Simulation summary

formula; space group; case; method; remark; result
Sc3Zr3Al2; #47; -; r2SCAN; -; "partial DOS of Sc 3d states at E_F per eV and Sc atom 0.81; partial DOS of Zr 4d states at E_F per eV and Zr atom 1.12; partial DOS of Al 3p states at E_F per eV and Al atom 0.13"
La3ScAl2O9; #164; -; r2SCAN; -; "hydrostatic pressure coefficient of the energy gap 10.4 meV/GPa; calculated V(dE_g/dV) -2.01 eV; calculated a_V (lowest direct gap) -0.92 eV; modulus of hydrostatic compression 194 GPa"
LaGaSe2; R-3m; -; SCAN; -; calculated energy band gap 1.48 eV
C12H28BrN; #82; -; r2SCAN+rVV10; -; hole effective mass along the c axis 12 m_e
ScPt7P2; I4/mmm; -; r2SCAN; -; "Fermi-level DOS including spin-orbit effects 0.26 per eV per atom; cohesive energy E_c including the spin-orbit interaction 5.37 eV per atom"
In2ZnSiO4; #12; -; PBEsol; -; density of states within about 0.2 eV of the Fermi energy 0.032 states/eV per atom
Er3Au3Sb4; #220; -; r2SCAN, static, by perturbation theory; -; "largest zero-frequency second-harmonic coefficient d for co-polarized fields 189.75 pm/V; powder average of the second-order non-linear coefficient d at zero frequency 138.88 pm/V"
BeZn4S5; #119; Cu_Zn center (site 2 of 2), 1 in every 20 substituted; HSE06; doubtful: it includes the strain energy of another functional's geometry; substitution energy 1.97 eV
β-Ga2Se3; #9; -; AMSET (on r2SCAN's bands); -; "electron mobility in the cell 213.6 cm² V⁻¹ s⁻¹; hole mobility in the cell 27.0 cm² V⁻¹ s⁻¹"
NaZnSO4F; #15; -; r2SCAN+D3(BJ)-ATM; -; calculated lowest direct band-gap energy E_dir 5.443 eV
pyrite-type PtBi2; #205; hole transport; HSE06 with spin–orbit coupling; -; "S (300 K, doping 1e+18 cm⁻³) 7 uV/K; S (300 K, doping 1e+19 cm⁻³) 8 uV/K; S (300 K, doping 1e+20 cm⁻³) 10 uV/K; S (300 K, doping 1e+21 cm⁻³) 23 uV/K"
CuAlSe2; #84; -; r2SCAN; -; formation enthalpy -0.64 eV per atom
LiUCl6; C2; -; r2SCAN+rVV10; -; "electron DOS effective mass 6.0 m_e; effective density of states at the conduction band edge at room temperature 3.6e+20 cm^-3; energy separation to the next conduction band of the same spin 0.03 eV; ΔE from CBM to opposite-spin CBM 0.29 eV; hole density-of-states effective mass 28 m_e; N_v at room temperature 3.6e+21 cm^-3"
MgHg4STe4; #119; -; BLYP; -; calculated energy band gap 0.00 eV
BiMnSe2I; C2/m; at 300 K; r2SCAN+rVV10; -; "50% thermal conductivity accumulation frequency at 100 nm grain size 40 1/cm; 90% thermal conductivity accumulation frequency at 100 nm grain size 120 1/cm"
InGaTe3; #9; -; HSE06; -; "calculated direct band gap 1.44 eV; calculated energy gap including spin-orbit interaction 1.22 eV; volumetric mass density 5.43 g/cm^3; energy relative to competing phases 3 meV/atom"